DFT results

Within MS-PBEl, O₂Sn (Cc, #9) is found to have a unit cell volume of 555.3 Å³ and a number of atoms in the cell of 24.
Within r2SCAN+rVV10, C₁₂H₁₆N₂NiO₈ (P1̄, #2) is found to have a unit cell volume (Z = 1) of 326.8 Å³.
Cu₂GeTe₄Zn (Ama2, #40) was studied in r2SCAN, where its unit cell volume (32 atoms) equals 879.0 Å³.
AgFe₂Ge (P3̄, #147) was studied in r2SCAN, where its unit cell volume equals 1028 Å³, its number of formula units Z equals 18 and its volume per atom equals 14.28 Å³.
PdSi2 (Fm-3m) was studied in LDA, where its unit cell volume equals 187.5 Å³, its number of atoms in the cell equals 12 and its volume per atom equals 15.62 Å³.
Within PBEsol, O₃SiSn (R32, #155) is found to have a unit cell volume (hexagonal axes, Z = 6) of 336.5 Å³.
Within PET-OMat-S+D3(BJ) (machine-learned potential), Ga₃SSe₂ (P3m1, #156) is found to have a unit cell volume of 281.4 Å³ and a number of formula units Z of 2.
K₂Li₂S₄Ti (C222, #21) was studied in SCAN+rVV10, where its unit cell volume equals 422.3 Å³, its number of formula units Z equals 2 and its volume per atom equals 23.46 Å³.